r²SCAN+U run on CMn2O6S [Pmc21] finished: net spin moment = 0.00 μ_B/atom
r2SCAN run on P4RuSi4 [P1] finished: net spin moment = 0.00 μ_B/atom
r2SCAN run on CaCo2O6Pd [C2/m] finished: net spin moment = 0.00 μ_B/atom
r2SCAN run on Al3CoLi4O8 [R-3m] finished: net spin moment = 0.00 μ_B/atom